First-principles data

The (0001) surface of Co3Ni2 [R-3m, No. 166] was studied in RPBE, where its adsorption energy of N by RPBE equals 0.37 eV, its adsorption energy of N2 by RPBE equals -0.06 eV and its adsorption energy of N less that of N2 by RPBE equals 0.44 eV.